{"compound": "hexagonal La2O3", "space_group": "P-3m1", "system": "+3.6% shear strain between [1-100] and [0001]", "method": "HSE06+BSE", "remark": "doubtful", "Eb^exc of the direct-exciton ground state [eV]": 0.492, "BSE refractive index at 589 nm": 2.205, "experiment": "unstrained La2O3 (P-3m1): refractive index 1.89 (at 2000 nm)"}
{"compound": "monoclinic TaLaSr2O6", "space_group": "C2/m, No. 12", "system": "(001) biaxial strain, ε∥ = -3%, ε⊥ = 0", "method": "HSE06+BSE", "remark": "doubtful", "Eb^exc of the direct-exciton ground state [eV]": 0.613, "BSE refractive index at 589 nm": 2.144}
{"compound": "hexagonal calcia (CaO)", "space_group": "P6_3/mmc, No. 194", "system": "biaxially strained by -0.75% in the (0001) plane", "method": "HSE06+BSE", "Eb^exc of the direct-exciton ground state [eV]": 0.659, "E_opt (first bright exciton) [eV]": 4.688, "BSE refractive index at 589 nm": 2.041, "experiment": "unstrained CaO (cubic, Fm-3m): refractive index 1.8396 (single crystal, at 589 nm, 298 K)"}
{"compound": "monoclinic Ge2H12Al2N2", "space_group": "P2_1/c, No. 14", "method": "HSE06+BSE", "Eb^exc of the direct-exciton ground state [eV]": 0.852, "E_opt (first bright exciton) [eV]": 3.621, "BSE refractive index at 589 nm": 2.006}
{"compound": "tetragonal titanium orthosilicate (TiSiO4)", "space_group": "I-4m2, No. 119", "method": "HSE06+BSE", "Eb^exc of the direct-exciton ground state [eV]": 2.324, "E_opt (first bright exciton) [eV]": 3.745, "BSE refractive index at 589 nm": 1.655}